Simulation summary

According to rVV10, Ni5AsTe2 (space group I4/mmm) has a unit cell volume (Z = 2) of 272.2 Å³.

At the SevenNet-l3i5 (machine-learned potential) level, GeSiO₄ (space group No. 4) shows a cell volume V of 186.4 Å³, a number of formula units Z of 2 and a volume per atom of 15.53 Å³.

According to PBEsol, CoGeNi2Si4 (space group Pmm2) has a cell volume (8 atoms) of 101.5 Å³ and a volume per atom of 12.69 Å³.

At the LDA level, Ba₂ZrPbO₆ (space group No. 87) shows a cell volume V of 293.2 Å³ and a number of formula units Z of 2.

According to r2SCAN+rVV10, Ac₄NiRhBr₂ (space group No. 10) has a unit cell volume (Z = 1) of 260.3 Å³.

At the r2SCAN level, V₆Mo₃Al₂Zn (space group No. 71) shows a volume of the unit cell of 337.4 Å³ and a number of formula units Z of 2.

At the PBEsol level, CsRhS₂ (space group No. 71) shows a unit cell volume of 441.9 Å³, a number of formula units Z of 4 and a volume per atom of 27.62 Å³.

At the MACE-MPA-0 (machine-learned potential) level, Y₂CO (space group No. 166) shows a unit cell volume (hexagonal axes, Z = 3) of 187.0 Å³.